{"compound": "CaPtO3", "space_group": "Cmcm", "system": "element: Ca", "method": "r2SCAN, harmonic", "upper bound over lower bound of the lowest forbidden phonon frequency range (DFT-r2SCAN, 1 if there is none)": 1, "zero-point vibrational energy (ZPVE) from the r2SCAN meta-GGA [meV/atom]": 68.9, "vibrational contribution to the entropy at 298 K using the r²SCAN functional [J/(mol K)]": 88.5, "mean vibration frequency of calcium atoms with the r²SCAN meta-GGA [cm^-1]": 231, "calcium mean force constant ⟨F⟩ calculated with r2SCAN [N/m]": 140, "RMS displacement of Ca along one axis at 0 K (r2SCAN) [Å]": 0.0452}
{"compound": "CrSn7O16", "space_group": "R-3, rhombohedral", "method": "harmonic phonons (r2SCAN, with PBEsol+U's Born charges)", "upper bound over lower bound of the lowest forbidden phonon frequency range (DFT-r2SCAN, 1 if there is none)": 1, "zero-point vibrational energy (ZPVE) from the r2SCAN meta-GGA [meV/atom]": 71.1, "vibrational contribution to the entropy at 298 K using the r²SCAN functional [J/(mol K)]": 420, "r²SCAN-calculated harmonic lattice heat capacity C_v at 298 K [J/(mol K)]": 444}
{"compound": "TiVN", "space_group": "P4/nmm", "method": "r2SCAN, harmonic", "upper bound over lower bound of the lowest forbidden phonon frequency range (DFT-r2SCAN, 1 if there is none)": 1.38, "zero-point vibrational energy (ZPVE) from the r2SCAN meta-GGA [meV/atom]": 67.2, "vibrational contribution to the entropy at 298 K using the r²SCAN functional [J/(mol K)]": 50.4}
{"compound": "ZnGa3Ge2As3Te", "space_group": "P-3m1, trigonal", "method": "r2SCAN+rVV10, harmonic", "upper bound over lower bound of the lowest forbidden phonon frequency range (DFT-r2SCAN, 1 if there is none)": 1, "zero-point vibrational energy (ZPVE) from the r2SCAN meta-GGA [meV/atom]": 31.0, "vibrational contribution to the entropy at 298 K using the r²SCAN functional [J/(mol K)]": 351}
{"compound": "defect chalcopyrite CdIn2Te4", "space_group": "I-4", "method": "r2SCAN+rVV10, harmonic", "upper bound over lower bound of the lowest forbidden phonon frequency range (DFT-r2SCAN, 1 if there is none)": 1.13, "zero-point vibrational energy (ZPVE) from the r2SCAN meta-GGA [meV/atom]": 19.5, "vibrational contribution to the entropy at 298 K using the r²SCAN functional [J/(mol K)]": 324.8}
{"compound": "NaAgI2", "space_group": "R-3m, rhombohedral", "system": "element: Ag", "method": "r2SCAN+rVV10, harmonic", "upper bound over lower bound of the lowest forbidden phonon frequency range (DFT-r2SCAN, 1 if there is none)": 1.31, "zero-point vibrational energy (ZPVE) from the r2SCAN meta-GGA [meV/atom]": 15.0, "vibrational contribution to the entropy at 298 K using the r²SCAN functional [J/(mol K)]": 208.0, "mean vibration frequency of silver atoms with the r²SCAN meta-GGA [cm^-1]": 53, "silver mean force constant ⟨F⟩ calculated with r2SCAN [N/m]": 21, "RMS displacement of Ag along one axis at 0 K (r2SCAN) [Å]": 0.0587}
{"compound": "HfNi3", "space_group": "Pm-3m, cubic", "system": "element: Ni", "method": "r2SCAN, harmonic", "upper bound over lower bound of the lowest forbidden phonon frequency range (DFT-r2SCAN, 1 if there is none)": 1, "zero-point vibrational energy (ZPVE) from the r2SCAN meta-GGA [meV/atom]": 33.5, "vibrational contribution to the entropy at 298 K using the r²SCAN functional [J/(mol K)]": 122.8, "mean vibration frequency of nickel atoms with the r²SCAN meta-GGA [cm^-1]": 197, "nickel mean force constant ⟨F⟩ calculated with r2SCAN [N/m]": 140, "RMS displacement of Ni along one axis at 0 K (r2SCAN) [Å]": 0.0398}
{"compound": "ordered NaIn0.5Al0.5Te2", "space_group": "I-4, tetragonal", "method": "r2SCAN, harmonic", "upper bound over lower bound of the lowest forbidden phonon frequency range (DFT-r2SCAN, 1 if there is none)": 1.09, "zero-point vibrational energy (ZPVE) from the r2SCAN meta-GGA [meV/atom]": 23.7, "vibrational contribution to the entropy at 298 K using the r²SCAN functional [J/(mol K)]": 177.2}
{"compound": "Ca2ScPt7P3", "space_group": "I-4m2, tetragonal", "system": "element: P", "method": "r2SCAN, harmonic", "upper bound over lower bound of the lowest forbidden phonon frequency range (DFT-r2SCAN, 1 if there is none)": 1.05, "zero-point vibrational energy (ZPVE) from the r2SCAN meta-GGA [meV/atom]": 33.7, "vibrational contribution to the entropy at 298 K using the r²SCAN functional [J/(mol K)]": 432, "mean vibration frequency of phosphorus atoms with the r²SCAN meta-GGA [cm^-1]": 324, "phosphorus mean force constant ⟨F⟩ calculated with r2SCAN [N/m]": 201, "RMS displacement of P along one axis at 0 K (r2SCAN) [Å]": 0.044}
{"compound": "YCoNi", "space_group": "Imma, orthorhombic", "method": "r2SCAN, harmonic", "upper bound over lower bound of the lowest forbidden phonon frequency range (DFT-r2SCAN, 1 if there is none)": 1, "zero-point vibrational energy (ZPVE) from the r2SCAN meta-GGA [meV/atom]": 29.4, "vibrational contribution to the entropy at 298 K using the r²SCAN functional [J/(mol K)]": 101.7}
{"compound": "Sc2Cu5Ga3", "space_group": "R-3m, rhombohedral", "method": "r2SCAN, harmonic", "upper bound over lower bound of the lowest forbidden phonon frequency range (DFT-r2SCAN, 1 if there is none)": 1, "zero-point vibrational energy (ZPVE) from the r2SCAN meta-GGA [meV/atom]": 29.6, "vibrational contribution to the entropy at 298 K using the r²SCAN functional [J/(mol K)]": 346}
{"compound": "GaSi2Sb", "space_group": "I-42d, tetragonal", "system": "element: Si", "method": "r2SCAN+rVV10, harmonic", "upper bound over lower bound of the lowest forbidden phonon frequency range (DFT-r2SCAN, 1 if there is none)": 1.52, "zero-point vibrational energy (ZPVE) from the r2SCAN meta-GGA [meV/atom]": 42.5, "vibrational contribution to the entropy at 298 K using the r²SCAN functional [J/(mol K)]": 114.8, "mean vibration frequency of silicon atoms with the r²SCAN meta-GGA [cm^-1]": 307, "silicon mean force constant ⟨F⟩ calculated with r2SCAN [N/m]": 170, "RMS displacement of Si along one axis at 0 K (r2SCAN) [Å]": 0.0504}
{"compound": "Sc6CN2", "space_group": "C2/m, monoclinic", "method": "r2SCAN, harmonic", "upper bound over lower bound of the lowest forbidden phonon frequency range (DFT-r2SCAN, 1 if there is none)": 1.12, "zero-point vibrational energy (ZPVE) from the r2SCAN meta-GGA [meV/atom]": 57.2, "vibrational contribution to the entropy at 298 K using the r²SCAN functional [J/(mol K)]": 177.3}
{"compound": "Cu2InBS4", "space_group": "I-42m, tetragonal", "method": "r2SCAN, harmonic", "upper bound over lower bound of the lowest forbidden phonon frequency range (DFT-r2SCAN, 1 if there is none)": 1.39, "zero-point vibrational energy (ZPVE) from the r2SCAN meta-GGA [meV/atom]": 48.6, "vibrational contribution to the entropy at 298 K using the r²SCAN functional [J/(mol K)]": 216.0}
{"compound": "MgCdTe2", "space_group": "P-4m2", "method": "r2SCAN+rVV10, harmonic", "upper bound over lower bound of the lowest forbidden phonon frequency range (DFT-r2SCAN, 1 if there is none)": 1.46, "zero-point vibrational energy (ZPVE) from the r2SCAN meta-GGA [meV/atom]": 24.3, "vibrational contribution to the entropy at 298 K using the r²SCAN functional [J/(mol K)]": 170.8}
{"compound": "Sr3TeO4Br2", "space_group": "Amm2", "method": "r2SCAN, harmonic", "upper bound over lower bound of the lowest forbidden phonon frequency range (DFT-r2SCAN, 1 if there is none)": 1.04, "zero-point vibrational energy (ZPVE) from the r2SCAN meta-GGA [meV/atom]": 44.4, "vibrational contribution to the entropy at 298 K using the r²SCAN functional [J/(mol K)]": 310}